Calculated properties

- CaAgSb in P6$_{3}$mc, No. 186: r2SCAN+rVV10 maximum phonon frequency 223 cm-1, ⟨ω$_{ph}$⟩ 121 cm-1, Θ$_{D}$ from the first moment of the phonon DOS 231 K, largest gap in the phonon spectrum 0 cm-1, zero-point energy 22.4 meV atom⁻¹, isochoric specific heat capacity (298 K) 0.268 J/g·K